First-principles data

According to DFT-r2SCAN, Cr<sub>2</sub>MnIrN (Pmm2, No. 25) has an elastic constant (C11) of 311 GPa, an elastic constant (C12) of 120 GPa, an elastic constant (C13) of 77.3 GPa, an elastic constant (C22) of 307 GPa, an elastic constant (C23) of 100 GPa and an elastic constant (C33) of 334 GPa. At the r2SCAN with HSE06 band edges level, Ca vacancy in CaSiN2 (Pbca) (site 8c at 0.24 0.51 0.57) shows a zero phonon line (electron capture at charge -1) of 3.91 eV, a relaxation energy (electron capture at charge -1) of 0.83 eV, a mean phonon energy (electron capture at charge -1) of 78 meV, a lower bound on the Huang Rhys factor (electron capture at charge -1) of 10.6, a classical barrier to nonradiative capture (electron capture at charge -1) of 2.87 eV and an emission peak if radiative (electron capture at charge -1) of 3.08 eV.